DFT results

r2SCAN shifted to the HSE06 gap with spin–orbit coupling run on tetragonal Ba8AgBi5 in I-4 finished: calculated absorption onset relative to the band gap = 0.09 eV, E_onset (direct absorption, α = 10/μm) = 1.16 eV, optical absorption coefficient for vertical transitions at a wavelength of 589 nm = 41 per μm, theoretical maximum power conversion efficiency of a 0.5 μm thick solar cell from direct absorption = 24.8 %